{"compound": "ilmenite cadmium metastannate", "space_group": "R-3, rhombohedral", "system": "carriers: holes", "method": "full matrix elements in PBEsol, on HSE06's bands", "μh from full matrix elements [cm²/Vs]": 2}
{"compound": "AlCuSeTe", "space_group": "Cc, monoclinic", "method": "full matrix elements in PBEsol, on HSE06's bands", "μh from full matrix elements [cm²/Vs]": 230}